r2SCAN shifted to the HSE06 gap run on K2Mg3H8 in C2/m finished: direct absorption onset at α = 1 μm⁻¹ = 5.11 eV, calculated absorption onset relative to the band gap = 0.69 eV, direct absorption onset at α = 10 μm⁻¹ = 5.51 eV, direct contribution to the absorption coefficient at 589 nm = 0.00 per μm, ideal solar cell efficiency for a 0.5 μm thick absorber with direct absorption only = 0.0 %
r2SCAN shifted to the HSE06 gap run on CaEuH2Br2 in P4mm finished: direct absorption onset at α = 1 μm⁻¹ = 2.87 eV, calculated absorption onset relative to the band gap = 0.10 eV, direct absorption onset at α = 10 μm⁻¹ = 3.25 eV, direct contribution to the absorption coefficient at 589 nm = 0.00 per μm, ideal solar cell efficiency for a 0.5 μm thick absorber with direct absorption only = 5.8 %
r2SCAN shifted to the HSE06 gap run on Na2TcF7 in C2/c finished: direct absorption onset at α = 1 μm⁻¹ = 3.96 eV, calculated absorption onset relative to the band gap = 0.07 eV, direct absorption onset at α = 10 μm⁻¹ = 6.31 eV, direct contribution to the absorption coefficient at 589 nm = 0.00 per μm, ideal solar cell efficiency for a 0.5 μm thick absorber with direct absorption only = 0.0 %
r2SCAN+rVV10 shifted to the HSE06 gap run on C18H48GeSi4 in R3 finished: direct absorption onset at α = 1 μm⁻¹ = 5.98 eV, calculated absorption onset relative to the band gap = 0.16 eV, direct absorption onset at α = 10 μm⁻¹ = 6.10 eV, direct contribution to the absorption coefficient at 589 nm = 0.00 per μm, ideal solar cell efficiency for a 0.5 μm thick absorber with direct absorption only = 0.0 %